Simulation summary

Calculations on free carriers (electrons) in YPSe2S2 (P-1, no. 2) with HSE06 + SOC yield a Seebeck coefficient at 300 K (doping 1e+18 per cm³) of -549 μV/K, a Seebeck coefficient at 300 K (doping 1e+19 per cm³) of -352 μV/K, a Seebeck coefficient at 300 K (doping 1e+20 per cm³) of -168 μV/K and a Seebeck coefficient at 300 K (doping 1e+21 per cm³) of -44 μV/K.
With r2SCAN + SOC, we obtain for holes in ordered Mg0.6Hg0.4Se (I-4m2, no. 119) (remark: The undoped crystal's own electrons and holes change the coefficient by 10 μV/K or more up to 10¹⁸ per cm³ at 900 K, and the second set's often at heavier doping and lower temperature too. Those values hang on the gap, and on giving electrons and holes the same relaxation time. r2SCAN usually makes a gap too narrow. HSE06 gives these bands a gap of 1.35 eV) a Seebeck coefficient at 300 K (doping 1e+18 per cm³) of 546 μV/K, a Seebeck coefficient at 300 K (doping 1e+19 per cm³) of 352 μV/K, a Seebeck coefficient at 300 K (doping 1e+20 per cm³) of 179 μV/K and a Seebeck coefficient at 300 K (doping 1e+21 per cm³) of 43 μV/K.
Calculations on free carriers (electrons) in CdAl4Sb4S (R3m, no. 160) with HSE06 + SOC yield a Seebeck coefficient at 300 K (doping 1e+18 per cm³) of -283 μV/K, a Seebeck coefficient at 300 K (doping 1e+19 per cm³) of -114 μV/K and a Seebeck coefficient at 300 K (doping 1e+20 per cm³) of -32 μV/K.
Calculations on holes in barium silver scandium fluoride BaAgScF6 (P-31c, no. 163) with HSE06 + SOC (remark: The holes are so heavy that they may hop rather than move in bands, which the calculation assumes) yield a Seebeck coefficient at 300 K (doping 1e+18 per cm³) of 843 μV/K, a Seebeck coefficient at 300 K (doping 1e+19 per cm³) of 645 μV/K, a Seebeck coefficient at 300 K (doping 1e+20 per cm³) of 446 μV/K and a Seebeck coefficient at 300 K (doping 1e+21 per cm³) of 247 μV/K.
Calculations on holes in KC3O5N4H (P-1, no. 2) with HSE06 + SOC (remark: The holes are so heavy that they may hop rather than move in bands, which the calculation assumes) yield a Seebeck coefficient at 300 K (doping 1e+18 per cm³) of 777 μV/K, a Seebeck coefficient at 300 K (doping 1e+19 per cm³) of 579 μV/K, a Seebeck coefficient at 300 K (doping 1e+20 per cm³) of 380 μV/K and a Seebeck coefficient at 300 K (doping 1e+21 per cm³) of 178 μV/K.
Calculations on free carriers (electrons) in ZrTi2Ni2Pd2As4 (Pm, no. 6) with r2SCAN + SOC (remark: The undoped crystal's own electrons and holes change the coefficient by 10 μV/K or more up to 10²¹ per cm³ at 300 K, up to 10²¹ at 600 K and up to 10²¹ at 900 K, and the second set's often at heavier doping and lower temperature too. Those values hang on the overlap, and on giving electrons and holes the same relaxation time. r2SCAN can close a real gap) yield a Seebeck coefficient at 300 K (doping 1e+18 per cm³) of -14 μV/K, a Seebeck coefficient at 300 K (doping 1e+19 per cm³) of -15 μV/K, a Seebeck coefficient at 300 K (doping 1e+20 per cm³) of -22 μV/K and a Seebeck coefficient at 300 K (doping 1e+21 per cm³) of -48 μV/K.
With HSE06 + SOC, we obtain for electrons in InP5 (Pmc21) a Seebeck coefficient at 300 K (doping 1e+18 per cm³) of -456 μV/K, a Seebeck coefficient at 300 K (doping 1e+19 per cm³) of -264 μV/K, a Seebeck coefficient at 300 K (doping 1e+20 per cm³) of -104 μV/K and a Seebeck coefficient at 300 K (doping 1e+21 per cm³) of -59 μV/K.
With DFT-HSE06, we obtain for free carriers (electrons) in ErSeI (Pmmn, no. 59) a Seebeck coefficient at 300 K (doping 1e+18 per cm³) of -565 μV/K, a Seebeck coefficient at 300 K (doping 1e+19 per cm³) of -372 μV/K, a Seebeck coefficient at 300 K (doping 1e+20 per cm³) of -206 μV/K and a Seebeck coefficient at 300 K (doping 1e+21 per cm³) of -82 μV/K.
Calculations on free carriers (electrons) in Rb2Be2Si2O7 (Pnn2, no. 34) with r2SCAN + SOC yield a Seebeck coefficient at 300 K (doping 1e+18 per cm³) of -404 μV/K, a Seebeck coefficient at 300 K (doping 1e+19 per cm³) of -213 μV/K and a Seebeck coefficient at 300 K (doping 1e+20 per cm³) of -68 μV/K.
Calculations on free carriers (electrons) in lead aluminum sulfide PbAl2S4 (Cccm, no. 66) with r2SCAN + SOC yield a Seebeck coefficient at 300 K (doping 1e+18 per cm³) of -537 μV/K, a Seebeck coefficient at 300 K (doping 1e+19 per cm³) of -339 μV/K, a Seebeck coefficient at 300 K (doping 1e+20 per cm³) of -152 μV/K and a Seebeck coefficient at 300 K (doping 1e+21 per cm³) of -38 μV/K.
With HSE06 + SOC, we obtain for holes in TlAgSe (Pnma) a Seebeck coefficient at 300 K (doping 1e+18 per cm³) of 558 μV/K, a Seebeck coefficient at 300 K (doping 1e+19 per cm³) of 361 μV/K, a Seebeck coefficient at 300 K (doping 1e+20 per cm³) of 175 μV/K and a Seebeck coefficient at 300 K (doping 1e+21 per cm³) of 52 μV/K.
With HSE06 + SOC, we obtain for free carriers (electrons) in SrGe2O5 (C2/c, no. 15) a Seebeck coefficient at 300 K (doping 1e+18 per cm³) of -358 μV/K, a Seebeck coefficient at 300 K (doping 1e+19 per cm³) of -172 μV/K and a Seebeck coefficient at 300 K (doping 1e+20 per cm³) of -49 μV/K.
With r2SCAN + SOC, we obtain for holes in Ba2MgAsP (Cmc21, no. 36) (remark: The undoped crystal's own electrons and holes change the coefficient by 10 μV/K or more up to 10¹⁸ per cm³ at 900 K, and the second set's often at heavier doping and lower temperature too. Those values hang on the gap, and on giving electrons and holes the same relaxation time. r2SCAN usually makes a gap too narrow. HSE06 gives these bands a gap of 1.37 eV) a Seebeck coefficient at 300 K (doping 1e+18 per cm³) of 458 μV/K, a Seebeck coefficient at 300 K (doping 1e+19 per cm³) of 266 μV/K, a Seebeck coefficient at 300 K (doping 1e+20 per cm³) of 113 μV/K and a Seebeck coefficient at 300 K (doping 1e+21 per cm³) of 32 μV/K.
With r2SCAN + SOC, we obtain for holes in Ca2BiO2(AsO4) (Cmc21, no. 36) (remark: The holes are so heavy that they may hop rather than move in bands, which the calculation assumes) a Seebeck coefficient at 300 K (doping 1e+18 per cm³) of 743 μV/K, a Seebeck coefficient at 300 K (doping 1e+19 per cm³) of 545 μV/K, a Seebeck coefficient at 300 K (doping 1e+20 per cm³) of 347 μV/K and a Seebeck coefficient at 300 K (doping 1e+21 per cm³) of 156 μV/K.
With r2SCAN + SOC, we obtain for free carriers (electrons) in strontium magnesium fluoride SrMgF4 (Cmcm, no. 63) a Seebeck coefficient at 300 K (doping 1e+18 per cm³) of -424 μV/K, a Seebeck coefficient at 300 K (doping 1e+19 per cm³) of -232 μV/K and a Seebeck coefficient at 300 K (doping 1e+20 per cm³) of -79 μV/K.
Calculations on holes in delafossite AgInO2 (R-3m, no. 166) with HSE06 + SOC yield a Seebeck coefficient at 300 K (doping 1e+18 per cm³) of 735 μV/K, a Seebeck coefficient at 300 K (doping 1e+19 per cm³) of 537 μV/K, a Seebeck coefficient at 300 K (doping 1e+20 per cm³) of 338 μV/K and a Seebeck coefficient at 300 K (doping 1e+21 per cm³) of 144 μV/K.